Computed values

compound	symmetry	method	D(E$_F$) [per eV per atom]
Cr$_2$AgTe$_4$	Fd$\bar{3}$m, No. 227	r2SCAN+rVV10	0.37
Ga$_2$ZnAu$_2$	P6$_3$/mmc, No. 194	DFT-r2SCAN	0.32
InPdMg	I4mm, No. 107	DFT-r2SCAN	0.27
LaPdCd2	Cmcm	DFT-r2SCAN	0.41
PdNiMg$_2$Ge$_2$	Ibam, No. 72	DFT-r2SCAN	0.50
Sn$_4$Co$_4$CaGe$_2$	I$\bar{4}$2m, No. 121	DFT-r2SCAN	0.43
Rh$_4$RuNi$_5$	C2/m, No. 12	DFT-r2SCAN	1.00
Co2NiSb6	P-31m	DFT-r2SCAN	0.48
Ti3Nb2Al3	Immm	DFT-r2SCAN	0.64
SnGdLi	P6$_3$mc, No. 186	DFT-r2SCAN	0.13
Fe$_6$ZrGe$_6$	P6/mmm, No. 191	DFT-r2SCAN	0.19
Pd$_6$RuNb$_2$	C2/m, No. 12	DFT-r2SCAN	0.74
Pd$_4$LaB	P6/mmm, No. 191	DFT-r2SCAN	0.30
La3Rh4In2	C2/m	DFT-r2SCAN	0.60
Al$_2$CuPd	Fm$\bar{3}$m, No. 225	DFT-r2SCAN	0.20
Ga$_2$V$_3$Ta	C2/m, No. 12	DFT-r2SCAN	0.51
MgScY$_2$	P4/mmm, No. 123	DFT-r2SCAN	0.87
Sr2Cu3Ge5	Ibam	DFT-r2SCAN	0.27
Ag$_4$RuLa$_5$	P4/mmm, No. 123	DFT-r2SCAN	0.81
BaCaBi	P4/nmm	r2SCAN+rVV10	0.33
Pd$_5$ZrMg$_4$	P4/mmm, No. 123	DFT-r2SCAN	0.45
CrZrMg	P4/nmm, No. 129	DFT-r2SCAN	0.54
In$_9$Sr$_5$	R$\bar{3}$m, No. 166	DFT-r2SCAN	0.38
Np$_2$ThCs$_3$Se$_6$	C2/m, No. 12	r2SCAN+rVV10	0.33